Calculated properties

Rb2ZrAs2S6 [P-3]; r2SCAN+rVV10; Pugh's ratio B/G: 1.97; longitudinal acoustic velocity: 4.16 km/s; transverse wave speed cT: 2.29 km/s; Debye-averaged speed of sound: 2.55 km/s; Debye temperature θD: 254 K; minimum lattice thermal conductivity: 0.54 W m-1 K-1
Ti2AuGa2 [P4/mbm]; r²SCAN (remark: metallic, and in good metals electrons carry most of the heat); Pugh's ratio B/G: 1.58; longitudinal acoustic velocity: 5.32 km/s; transverse wave speed cT: 3.12 km/s; Debye-averaged speed of sound: 3.46 km/s; Debye temperature θD: 406 K; minimum lattice thermal conductivity: 1.0 W m-1 K-1
Ti3CoAu [Cmcm]; r²SCAN (remark: metallic, and in good metals electrons carry most of the heat); Pugh's ratio B/G: 2.40; longitudinal acoustic velocity: 4.99 km/s; transverse wave speed cT: 2.58 km/s; Debye-averaged speed of sound: 2.89 km/s; Debye temperature θD: 345 K; minimum lattice thermal conductivity: 0.91 W m-1 K-1
Zn2Ta2VO8 [C2/c]; r2SCAN+U; Pugh's ratio B/G: 2.79; longitudinal acoustic velocity: 5.44 km/s; transverse wave speed cT: 2.68 km/s; Debye-averaged speed of sound: 3.01 km/s; Debye temperature θD: 398 K; minimum lattice thermal conductivity: 1.2 W m-1 K-1
TaNb2Ge2 [P4/mbm]; r²SCAN (remark: metallic, and in good metals electrons carry most of the heat); Pugh's ratio B/G: 2.03; longitudinal acoustic velocity: 5.59 km/s; transverse wave speed cT: 3.05 km/s; Debye-averaged speed of sound: 3.40 km/s; Debye temperature θD: 396 K; minimum lattice thermal conductivity: 1.0 W m-1 K-1
Cr3NiP4 [Pm]; r²SCAN (remark: metallic, and in good metals electrons carry most of the heat); Pugh's ratio B/G: 1.06; longitudinal acoustic velocity: 6.72 km/s; transverse wave speed cT: 4.34 km/s; Debye-averaged speed of sound: 4.77 km/s; Debye temperature θD: 609 K; minimum lattice thermal conductivity: 1.6 W m-1 K-1
Cu3Ni4ZrO12 [Im-3]; r2SCAN+U (remark: metallic, and in good metals electrons carry most of the heat); Pugh's ratio B/G: 2.58; longitudinal acoustic velocity: 7.26 km/s; transverse wave speed cT: 3.67 km/s; Debye-averaged speed of sound: 4.11 km/s; Debye temperature θD: 584 K; minimum lattice thermal conductivity: 1.9 W m-1 K-1
YIrB [P-6m2]; r²SCAN (remark: metallic, and in good metals electrons carry most of the heat); Pugh's ratio B/G: 4.19; longitudinal acoustic velocity: 4.58 km/s; transverse wave speed cT: 1.95 km/s; Debye-averaged speed of sound: 2.20 km/s; Debye temperature θD: 257 K; minimum lattice thermal conductivity: 0.72 W m-1 K-1
ordered Sr0.5Ca0.5Ga2O4 [Imm2]; r²SCAN; Pugh's ratio B/G: 2.18; longitudinal acoustic velocity: 5.63 km/s; transverse wave speed cT: 3.00 km/s; Debye-averaged speed of sound: 3.36 km/s; Debye temperature θD: 420 K; minimum lattice thermal conductivity: 1.1 W m-1 K-1
Mg2InIrO6 [R3]; r²SCAN; Pugh's ratio B/G: 2.20; longitudinal acoustic velocity: 6.35 km/s; transverse wave speed cT: 3.38 km/s; Debye-averaged speed of sound: 3.77 km/s; Debye temperature θD: 504 K; minimum lattice thermal conductivity: 1.5 W m-1 K-1
La2YAs3 [P-3m1]; r2SCAN+rVV10 (remark: metallic, and in good metals electrons carry most of the heat); Pugh's ratio B/G: 1.57; longitudinal acoustic velocity: 4.86 km/s; transverse wave speed cT: 2.85 km/s; Debye-averaged speed of sound: 3.16 km/s; Debye temperature θD: 311 K; minimum lattice thermal conductivity: 0.64 W m-1 K-1
Eu3Al2P4 [C2/c]; r²SCAN; Pugh's ratio B/G: 1.62; longitudinal acoustic velocity: 4.60 km/s; transverse wave speed cT: 2.68 km/s; Debye-averaged speed of sound: 2.97 km/s; Debye temperature θD: 308 K; minimum lattice thermal conductivity: 0.67 W m-1 K-1
K2Be(SeO4)2·2H2O [P21/c]; r²SCAN; Pugh's ratio B/G: 1.99; longitudinal acoustic velocity: 4.04 km/s; transverse wave speed cT: 2.22 km/s; Debye-averaged speed of sound: 2.47 km/s; Debye temperature θD: 311 K; minimum lattice thermal conductivity: 0.84 W m-1 K-1
RbK2AgO2 [Pnnm]; r²SCAN; Pugh's ratio B/G: 2.15; longitudinal acoustic velocity: 3.30 km/s; transverse wave speed cT: 1.77 km/s; Debye-averaged speed of sound: 1.97 km/s; Debye temperature θD: 206 K; minimum lattice thermal conductivity: 0.47 W m-1 K-1
MgVRhIr [P4mm]; r²SCAN (remark: metallic, and in good metals electrons carry most of the heat); Pugh's ratio B/G: 2.14; longitudinal acoustic velocity: 5.13 km/s; transverse wave speed cT: 2.75 km/s; Debye-averaged speed of sound: 3.07 km/s; Debye temperature θD: 377 K; minimum lattice thermal conductivity: 1.0 W m-1 K-1
SrFe(PO4)F2 [P21/c]; r2SCAN+U; Pugh's ratio B/G: 2.17; longitudinal acoustic velocity: 6.01 km/s; transverse wave speed cT: 3.21 km/s; Debye-averaged speed of sound: 3.59 km/s; Debye temperature θD: 465 K; minimum lattice thermal conductivity: 1.3 W m-1 K-1
ScFeSi2 [Cmce]; r²SCAN (remark: metallic, and in good metals electrons carry most of the heat); Pugh's ratio B/G: 1.37; longitudinal acoustic velocity: 7.65 km/s; transverse wave speed cT: 4.65 km/s; Debye-averaged speed of sound: 5.14 km/s; Debye temperature θD: 634 K; minimum lattice thermal conductivity: 1.6 W m-1 K-1
Nb2B [I4/mcm]; r²SCAN (remark: metallic, and in good metals electrons carry most of the heat); Pugh's ratio B/G: 1.47; longitudinal acoustic velocity: 7.44 km/s; transverse wave speed cT: 4.45 km/s; Debye-averaged speed of sound: 4.92 km/s; Debye temperature θD: 612 K; minimum lattice thermal conductivity: 1.6 W m-1 K-1
FeNiP6 [C2/m]; r²SCAN (remark: metallic, and in good metals electrons carry most of the heat); Pugh's ratio B/G: 1.25; longitudinal acoustic velocity: 8.47 km/s; transverse wave speed cT: 5.26 km/s; Debye-averaged speed of sound: 5.80 km/s; Debye temperature θD: 709 K; minimum lattice thermal conductivity: 1.8 W m-1 K-1
YZr3Rh4 [R-3m]; r²SCAN (remark: metallic, and in good metals electrons carry most of the heat); Pugh's ratio B/G: 2.78; longitudinal acoustic velocity: 4.55 km/s; transverse wave speed cT: 2.24 km/s; Debye-averaged speed of sound: 2.52 km/s; Debye temperature θD: 282 K; minimum lattice thermal conductivity: 0.71 W m-1 K-1
LaMnSbO6 [P312]; r2SCAN+U; Pugh's ratio B/G: 2.47; longitudinal acoustic velocity: 6.35 km/s; transverse wave speed cT: 3.26 km/s; Debye-averaged speed of sound: 3.65 km/s; Debye temperature θD: 459 K; minimum lattice thermal conductivity: 1.3 W m-1 K-1
CaB2N2H10 [C2]; r2SCAN+rVV10; Pugh's ratio B/G: 2.35; longitudinal acoustic velocity: 4.95 km/s; transverse wave speed cT: 2.58 km/s; Debye-averaged speed of sound: 2.89 km/s; Debye temperature θD: 430 K; minimum lattice thermal conductivity: 1.4 W m-1 K-1
Ca2Rh4ZnAs3 [P-4m2]; r²SCAN (remark: metallic, and in good metals electrons carry most of the heat); Pugh's ratio B/G: 3.39; longitudinal acoustic velocity: 4.96 km/s; transverse wave speed cT: 2.28 km/s; Debye-averaged speed of sound: 2.57 km/s; Debye temperature θD: 294 K; minimum lattice thermal conductivity: 0.78 W m-1 K-1
SbTeSe [C2/m]; r2SCAN+rVV10; Pugh's ratio B/G: 1.96; longitudinal acoustic velocity: 2.71 km/s; transverse wave speed cT: 1.50 km/s; Debye-averaged speed of sound: 1.67 km/s; Debye temperature θD: 159 K; minimum lattice thermal conductivity: 0.33 W m-1 K-1
ordered Hf0.5Ti0.5As0.5P0.5 [P-3m1]; r²SCAN (remark: metallic, and in good metals electrons carry most of the heat); Pugh's ratio B/G: 1.58; longitudinal acoustic velocity: 5.69 km/s; transverse wave speed cT: 3.33 km/s; Debye-averaged speed of sound: 3.70 km/s; Debye temperature θD: 424 K; minimum lattice thermal conductivity: 1.0 W m-1 K-1
MgNiAl4 [Pmma]; r²SCAN (remark: metallic, and in good metals electrons carry most of the heat); Pugh's ratio B/G: 1.57; longitudinal acoustic velocity: 7.24 km/s; transverse wave speed cT: 4.25 km/s; Debye-averaged speed of sound: 4.71 km/s; Debye temperature θD: 555 K; minimum lattice thermal conductivity: 1.4 W m-1 K-1
AgTaO2(SeO3) [Pbcm]; r²SCAN; Pugh's ratio B/G: 2.28; longitudinal acoustic velocity: 4.56 km/s; transverse wave speed cT: 2.40 km/s; Debye-averaged speed of sound: 2.68 km/s; Debye temperature θD: 329 K; minimum lattice thermal conductivity: 0.88 W m-1 K-1
Rb2Sc2Bi2S [I4/mmm]; r2SCAN+rVV10 (remark: metallic, and in good metals electrons carry most of the heat); Pugh's ratio B/G: 1.72; longitudinal acoustic velocity: 3.25 km/s; transverse wave speed cT: 1.86 km/s; Debye-averaged speed of sound: 2.07 km/s; Debye temperature θD: 193 K; minimum lattice thermal conductivity: 0.38 W m-1 K-1
AgCo2F6 [P-1]; r2SCAN+U; Pugh's ratio B/G: 3.39; longitudinal acoustic velocity: 4.68 km/s; transverse wave speed cT: 2.15 km/s; Debye-averaged speed of sound: 2.42 km/s; Debye temperature θD: 309 K; minimum lattice thermal conductivity: 0.91 W m-1 K-1
Sr2PtHfO6 [Fm-3m]; r²SCAN; Pugh's ratio B/G: 1.91; longitudinal acoustic velocity: 6.19 km/s; transverse wave speed cT: 3.44 km/s; Debye-averaged speed of sound: 3.83 km/s; Debye temperature θD: 484 K; minimum lattice thermal conductivity: 1.3 W m-1 K-1
Ti3IrTe8 [R-3m]; r2SCAN+rVV10 (remark: metallic, and in good metals electrons carry most of the heat); Pugh's ratio B/G: 1.78; longitudinal acoustic velocity: 2.75 km/s; transverse wave speed cT: 1.56 km/s; Debye-averaged speed of sound: 1.73 km/s; Debye temperature θD: 171 K; minimum lattice thermal conductivity: 0.36 W m-1 K-1
Ti4Ga5Sn [P4/m]; r²SCAN (remark: metallic, and in good metals electrons carry most of the heat); Pugh's ratio B/G: 1.58; longitudinal acoustic velocity: 5.60 km/s; transverse wave speed cT: 3.28 km/s; Debye-averaged speed of sound: 3.64 km/s; Debye temperature θD: 428 K; minimum lattice thermal conductivity: 1.1 W m-1 K-1